Computed values

At the r2SCAN meta-GGA level, Lu4O5 (#147) shows a volume of the conventional unit cell of 808.9 Å³, a number of formula units Z of 6 and a volume per atom of 14.98 Å³.
At the r2SCAN+U level, BaDyFe4O7 (#1) shows a volume of the conventional unit cell of 180.4 Å³ and a number of formula units Z of 1.
At the DFT (PBEsol) level, Ta2W3 (#69) shows a volume of the conventional unit cell of 326.6 Å³ and a number of atoms in the cell of 20.
At the r2SCAN meta-GGA level, GdIn2O4 (#8) shows a volume of the conventional unit cell of 1871 Å³, a number of atoms in the cell of 126 and a volume per atom of 14.85 Å³.
At the PET-OMat-S+D3(BJ) (machine-learned potential) level, CdMg2O3 (#164) shows a volume of the conventional unit cell of 63.87 Å³ and a number of formula units Z of 1.
At the r2SCAN meta-GGA level, BaRuVO6 (P312) shows a volume of the conventional unit cell (9 atoms) of 129.5 Å³.
According to DFT (PBE), MgO2Sn (#25) has a volume of the conventional unit cell of 311.4 Å³, a number of formula units Z of 4 and a volume per atom of 19.46 Å³.
At the r2SCAN+rVV10 level, ClHf2O5Y (#14) shows a volume of the conventional unit cell of 482.4 Å³ and a number of formula units Z of 4.
According to SevenNet-0 (machine-learned potential), ordered Rb0.5Na0.5LiO (#31) has a volume of the conventional unit cell of 204.3 Å³ and a number of atoms in the cell of 12.
According to DFT (PBEsol), CrS (#194) (remark: not the ground state) has a volume of the conventional unit cell (4 atoms) of 53.42 Å³.
According to HSEsol, ordered AlTlS0.5Se1.5 (#156) has a volume of the conventional unit cell of 178.0 Å³ and a number of atoms in the cell of 8.
According to CHGNet 0.3.0 (machine-learned potential), Hg2SeTe (R3m) has a volume of the conventional unit cell (hexagonal axes) of 1618 Å³ and a number of atoms in the cell of 48.
According to r2SCAN meta-GGA, La3PS2 (#12) has a volume of the conventional unit cell of 316.0 Å³ and a number of atoms in the cell of 12.
At the rVV10 level, rock-salt NZr shows a volume of the conventional unit cell (Z = 4) of 99.14 Å³.
At the r2SCAN meta-GGA level, InSnSb2 (R-3m) shows a volume of the conventional unit cell (hexagonal axes) of 342.6 Å³, a number of formula units Z of 3 and a volume per atom of 28.55 Å³.
According to DFT (PBEsol), FeMoSi2 (#4) has a volume of the conventional unit cell of 100.7 Å³ and a number of formula units Z of 2.
According to r2SCAN meta-GGA, Ga2LaSi2 (#164) has a volume of the conventional unit cell of 109.2 Å³ and a number of formula units Z of 1.
At the r2SCAN+rVV10 level, AsCsF4O (#14) shows a volume of the conventional unit cell (28 atoms) of 450.0 Å³.
At the r2SCAN+D4 level, B2CTi3 (#63) shows a volume of the conventional unit cell (24 atoms) of 239.5 Å³.
At the DFT (PBEsol) level, Al5Cu3Ir (#44) shows a volume of the conventional unit cell of 261.0 Å³, a number of formula units Z of 2 and a volume per atom of 14.50 Å³.
According to DFT (PBEsol), BaRaS6Sr4 (#12) has a volume of the conventional unit cell of 688.9 Å³ and a number of atoms in the cell of 24.
At the Stillinger-Weber (force field) level, Se2TeZn3 (#21) shows a volume of the conventional unit cell of 594.1 Å³, a number of atoms in the cell of 24 and a volume per atom of 24.75 Å³.
According to DFT (PBEsol), ordered AlP0.2As0.8 (#8) has a volume of the conventional unit cell (20 atoms) of 446.7 Å³.
According to r2SCAN meta-GGA, BeNNdO (#186) has a volume of the conventional unit cell (8 atoms) of 129.6 Å³ and a volume per atom of 16.20 Å³.